Q: What does rigid-ion Morse (force field) give for scheelite-type ZrGeO4?
A: The unit cell volume (Z = 4) is 252.9 Å³.

Q: What does r²SCAN give for ThBiSb (Pnma)?
A: The unit cell volume is 374.6 Å³ and the number of formula units Z is 4.

Task: estimate the revTPSS result for gray antimony (Sb).
Answer: unit cell volume (hexagonal axes) 181.4 Å³ and number of atoms in the cell 6

Task: estimate the BEEF-vdW result for rhombohedral Ag2Pt3 (R-3m, #166).
Answer: unit cell volume (hexagonal axes) 250.8 Å³ and number of formula units Z 3

Q: What does r2SCAN+rVV10 give for Ni3In (P63/mmc)?
A: The unit cell volume is 100.1 Å³, the number of formula units Z is 2 and the volume per atom is 12.51 Å³.

Task: estimate the PBEsol result for monoclinic Cs2O6IBr (Cm, #8).
Answer: unit cell volume 391.9 Å³ and number of formula units Z 2

Q: What does PBEsol+D3 give for Ag2CdSnS4 (I-42m)?
A: The unit cell volume (16 atoms) is 374.1 Å³.

Task: estimate the LDA result for Al4C2Ge (R3m).
Answer: unit cell volume (hexagonal axes, Z = 3) 297.1 Å³

Q: What does PET-MAD-S 1.6 (machine-learned potential) give for orthorhombic SnTiS4 (Imma, #74)?
A: The unit cell volume (24 atoms) is 524.4 Å³.

Task: estimate the PBE result for RbFe2SbTe2 (Cmcm).
Answer: unit cell volume (24 atoms) 741.1 Å³

Q: What does SevenNet-l3i5 (machine-learned potential) give for Si?
A: The unit cell volume is 163.4 Å³ and the number of atoms in the cell is 8.

Task: estimate the vdW-DF2 result for rhombohedral AlCuO2 (R3m, #160) (remark: doubtful: it relaxed to a cell whose proportions differ from the given one's by over 8%).
Answer: unit cell volume (hexagonal axes) 147.6 Å³, number of formula units Z 3 and volume per atom 12.30 Å³